Computed values

Compound, Symmetry, Theory, Remark, Net moment [μB/atom]
Fr2NaCoF6, C2/m, r2SCAN+U, -, 0.00
Mn₄Ta₂O₉, "P3̄c1, No. 165", r2SCAN+U, -, 0.00
LaTa₂NbN₆, "C2/m, No. 12", r2SCAN, -, 0.00
manganese dicyanamide (MnC₄N₆), "P4₂/mnm, No. 136", PBEsol+SOC, not the ground state, 0.45
NiAsO₃, "P1̄, No. 2", r2SCAN+U, -, 0.00
Fe₁₁O₁₂, "P1̄, No. 2", r2SCAN+U, -, 0.00
SrCo₂(AsO₄)₂, "P1̄, No. 2", r2SCAN+U, -, 0.00
AcWO4, C2/c, r2SCAN+U, -, 0.00